First-principles data

| Compound | Symmetry | Functional | Remark | Result |
|---|---|---|---|---|
| Al2GaP2As | P3m1, #156 | MACE-MPA-0 (machine-learned potential) | - | volume of the unit cell 129.5 Å³; number of atoms in the cell 6 |
| zinc-blende SiGe | - | PBEsol | - | volume of the conventional unit cell 170.0 Å³; number of formula units Z 4 |
| C24H15F6O8BiS8 | P-1 | r2SCAN+D3(BJ) | - | unit cell volume 699.0 Å³; number of formula units Z 1; volume per atom 11.27 Å³ |
| HfMoSe2Te2 | P-6m2 | LDA | - | conventional cell volume 139.9 Å³; number of atoms in the cell 6 |
| Bi3Se4 | R-3m | GFN1-xTB (tight binding) | doubtful: it relaxed to a cell whose proportions differ from the given one's by over 8% | cell volume V (hexagonal axes, Z = 3) 542.3 Å³; volume per atom 25.82 Å³ |
| TiV2B4C | R-3m | r2SCAN | - | unit cell volume (hexagonal axes, Z = 3) 200.4 Å³ |
| In2AlAs2Sb | Imm2 | PBEsol | - | cell volume V 340.2 Å³; number of atoms in the cell 12 |
| BaIn2Se4 | I422, #97 | BEEF-vdW | - | unit cell volume 464.9 Å³; number of atoms in the cell 14 |
| Ca3Mg2As2S2 | P-3m1, #164 | r2SCAN | - | volume of the conventional unit cell (54 atoms) 1258 Å³; volume per atom 23.29 Å³ |
| ZnCr2TcO6 | R3 | r2SCAN+U | - | volume of the conventional unit cell (hexagonal axes) 306.9 Å³; number of formula units Z 3 |
| Sc4Au4Cu3Ag | I4mm, #107 | r2SCAN+SOC | - | volume of the conventional unit cell (24 atoms) 408.2 Å³ |
| Co3NiAl2 | Cm | PET-OMat-S (machine-learned potential) | - | unit cell volume 139.6 Å³; number of formula units Z 2 |
| Pd4FePt3 | I4/mmm, #139 | EAM (force field) | - | unit cell volume (16 atoms) 227.8 Å³ |
| InSb2Se4Br | C2/m | vdW-DF3-opt2 | - | unit cell volume (32 atoms) 879.7 Å³ |
| BeO | P42/mnm, #136 | r2SCAN | - | unit cell volume 56.88 Å³; number of formula units Z 4; volume per atom 7.110 Å³ |
| HfWN2 | P-6m2, #187 | MACE-MPA-0 (machine-learned potential) | - | unit-cell volume 43.37 Å³; number of atoms in the cell 4; volume per atom 10.84 Å³ |
| Li2Cu3GaSi2 | Amm2, #38 | r2SCAN | - | conventional cell volume (16 atoms) 235.5 Å³ |
| La2PdIrAl4 | Amm2, #38 | BEEF-vdW | - | unit cell volume (16 atoms) 341.1 Å³; volume per atom 21.32 Å³ |
| MgAs2Te2Se2 | R-3m, #166 | vdW-DF-cx | - | unit-cell volume (hexagonal axes) 523.3 Å³; number of formula units Z 3 |
| Ni6GeSi | P4/mmm | PBEsol | - | unit-cell volume 85.31 Å³; number of formula units Z 1 |
| BaLaZr2O6 | Fm-3m, #225 | SevenNet-0 (machine-learned potential) | - | cell volume (40 atoms) 603.0 Å³ |
| Si2B11P | Cm, #8 | r2SCAN | - | unit-cell volume (Z = 2) 268.8 Å³ |
| Ba3Zn2Sn4 | C2/m, #12 | PBEsol | - | conventional cell volume 567.0 Å³; number of atoms in the cell 18 |
| Co5Si3 | Cmmm, #65 | r2SCAN | - | unit cell volume (Z = 2) 164.8 Å³ |
| TiO2(B) | - | Buckingham (force field) | - | cell volume V (24 atoms) 286.5 Å³ |
| CuPd2In3 | P4/mmm, #123 | SG4 | - | unit cell volume 101.5 Å³; number of formula units Z 1 |
| BaSrCaAs2 | Cmc21, #36 | r2SCAN | - | unit-cell volume (Z = 4) 675.9 Å³ |
| Ca2ZrTiO6 | Amm2, #38 | PBEsol | - | conventional cell volume 259.7 Å³; number of formula units Z 2 |
| Mg5TiAl2 | C222, #21 | SOGGA | - | volume of the unit cell 310.8 Å³; number of formula units Z 2 |
| VMo | Cmmm, #65 | r2SCAN | - | unit cell volume 57.82 Å³; number of atoms in the cell 4 |
| perovskite KCuF3 | I4/mcm | PBEsol | - | cell volume V (20 atoms) 261.4 Å³; volume per atom 13.07 Å³ |
| NaLiTi4O8 | F-43m, #216 | SevenNet-l3i5 (machine-learned potential) | - | cell volume (56 atoms) 635.9 Å³ |